Calculated properties

crystal; symmetry; theory; result
BeV2F6; P21; r2SCAN+U; "conventional cell volume (18 atoms) 211.1 Å³; volume per atom 11.73 Å³"
Na5LiAs2; C2/m; PBEsol; conventional cell volume (16 atoms) 377.1 Å³
C3 Hf3 N3 Sc2 Y1; Cm; r2SCAN; "conventional cell volume (24 atoms) 302.2 Å³; volume per atom 12.59 Å³"
Ge1 Hf2 O8 Si1; I-4; SevenNet-l3i5+D3(BJ) (machine-learned potential); "conventional cell volume 241.5 Å³; number of formula units Z 2; volume per atom 10.06 Å³"
Al2 As7 B1 Ga4; R3m; PET-OMAD-S (machine-learned potential); conventional cell volume (hexagonal axes, Z = 3) 900.1 Å³
Ag2 B2 Pt5 Zn1; P4/mbm; r2SCAN; "conventional cell volume 276.2 Å³; number of formula units Z 2"
alpha-Mg; -; r2SCAN; "conventional cell volume (2 atoms) 44.87 Å³; volume per atom 22.43 Å³"
thortveitite-type Y2Si2O7; -; PET-OMat-S (machine-learned potential); "conventional cell volume 293.1 Å³; number of atoms in the cell 22"
Al2 Mn1; P4/mmm; PBEsol; "conventional cell volume 46.71 Å³; number of atoms in the cell 3"
Au3 Pd1 Zn4; P4/mmm; HISS; conventional cell volume (Z = 1) 122.7 Å³
InAlS3; P63/mmc; PET-MAD-S 1.6 (machine-learned potential); "conventional cell volume 206.6 Å³; number of atoms in the cell 10"
WRu2Ir; Cmcm; r2SCAN; "conventional cell volume 226.4 Å³; number of formula units Z 4"
Ca1 S1 Se1 Y1; R3m; r2SCAN+SOC; "conventional cell volume (hexagonal axes) 279.2 Å³; number of atoms in the cell 12"
As1 In1 Te1 Zn1; R3m; r2SCAN; conventional cell volume (hexagonal axes, Z = 3) 343.2 Å³
Pb1 Se1 Te3 Zn3; Amm2; r2SCAN; conventional cell volume (Z = 2) 489.6 Å³
rhombohedral Ni3Se2; R32; PBEsol; "conventional cell volume (hexagonal axes) 217.8 Å³; number of formula units Z 3"
C1 Nb1 Ti3; Pm-3m; HSE06; "conventional cell volume (5 atoms) 74.34 Å³; volume per atom 14.87 Å³"
LiGaSTe; Cc; r2SCAN; conventional cell volume (Z = 4) 394.5 Å³
cubic PbHfO3; Pm-3m; PBEsol; "conventional cell volume 69.88 Å³; number of formula units Z 1"
D023 HfAl3; I4/mmm; r2SCAN; "conventional cell volume 269.8 Å³; number of formula units Z 4"
Hf1 Mo1 N2; P-3m1; SevenNet-l3i5 (machine-learned potential); "conventional cell volume 44.96 Å³; number of atoms in the cell 4"
Hf1 O3 Sn1; R3m; r2SCAN; "conventional cell volume (hexagonal axes) 215.6 Å³; number of formula units Z 3"
LaS2; Pnma; PBEsol; "conventional cell volume 531.6 Å³; number of atoms in the cell 24"
Ag1 In1 Mg14; P4/mmm; r2SCAN; "conventional cell volume 350.1 Å³; number of formula units Z 1"
L12 Ni3Al; -; r2SCAN; "conventional cell volume (4 atoms) 43.84 Å³; volume per atom 10.96 Å³"
Cu2HgZrS2Te2; C2; r2SCAN; "conventional cell volume 407.4 Å³; number of formula units Z 2"
Be6 Mn23; R3m; r2SCAN; "conventional cell volume (hexagonal axes) 1102 Å³; number of formula units Z 3"
Ba1 F4 Fe1; Cmc21; r2SCAN; "conventional cell volume 362.9 Å³; number of formula units Z 4"
Cu3 Mn3 O8; P43212; r2SCAN+U; conventional cell volume (Z = 4) 571.8 Å³
Cs2 Pd1 Sb2; Cmcm; r2SCAN; "conventional cell volume 802.3 Å³; number of formula units Z 4"
Cu1 Rh1 Ti2; P4/mmm; MACE-MPA-0 (machine-learned potential); "conventional cell volume (Z = 1) 58.78 Å³; volume per atom 14.70 Å³"
Ag1 In1 Se3 Zn1; C2221; r2SCAN+rVV10; "conventional cell volume 617.8 Å³; number of formula units Z 4"